Q: What does DFT-r2SCAN give for TlTaS₃ (space group Pnma, no. 62)?
A: The constant-volume heat capacity at 50 K is 46.0 J/(mol K), the constant-volume heat capacity at 100 K is 76.5 J/(mol K), the constant-volume heat capacity at 200 K is 105.5 J/(mol K), the constant-volume heat capacity at 298 K is 115.0 J/(mol K), the constant-volume heat capacity at 600 K is 122.0 J/(mol K) and the constant-volume heat capacity at 1000 K is 124.0 J/(mol K).

Q: What does r2SCAN+rVV10 give for beta-BiI?
A: The constant-volume heat capacity at 50 K is 34.4 J/(mol K), the constant-volume heat capacity at 100 K is 44.8 J/(mol K), the constant-volume heat capacity at 200 K is 48.4 J/(mol K), the constant-volume heat capacity at 298 K is 49.2 J/(mol K), the constant-volume heat capacity at 600 K is 49.8 J/(mol K) and the constant-volume heat capacity at 1000 K is 49.8 J/(mol K).